r2SCAN+rVV10 with HSE06 band edges gives S_Cd in orthorhombic Cd4SeS3 in #31 (at (0, 0.82, 0.48), Wyckoff 2a) a (+1/+2) level relative to the valence band maximum of 0.23 eV, a (+1/+2) level's depth below the conduction band minimum of 1.81 eV, a (0/+1) level relative to the valence band maximum of 0.54 eV, a (0/+1) level's depth below the conduction band minimum of 1.50 eV, a (−1/0) level relative to the valence band maximum of 1.57 eV and a (−1/0) level's depth below the conduction band minimum of 0.47 eV. DFT (r2SCAN) gives the H_i-Va_Te complex in cubic ZnTe in #216 (remark: the host may rearrange around v_Te–H_i(-1); v_Te–H_i can rearrange into a lower defect) a (−1/+1) level relative to the valence band maximum of 1.11 eV.